First-principles data

We ran r2SCAN on a learned potential's paths on Ge migration by the vacancy mechanism in half-Heusler TiPtGe in F-43m (path: the easiest) and found that its activation energy for migration solely on the moving element's own sublattice is 3.32 eV.